r2SCAN+rVV10 predicts that EuZnSb2 (P4/nmm) has a Fermi-level density of states g(EF) in the presence of SOC of 0.43 per eV per atom.

r²SCAN gives AuZr4N3 (P63/mmc) a Fermi-level density of states g(EF) in the presence of SOC of 0.37 per eV per atom.

r²SCAN predicts that Y3AuIn3 (C2/m) has a Fermi-level density of states g(EF) in the presence of SOC of 0.47 per eV per atom.

r²SCAN gives Sc3Te2S2 (C2/m) a Fermi-level density of states g(EF) in the presence of SOC of 0.30 per eV per atom.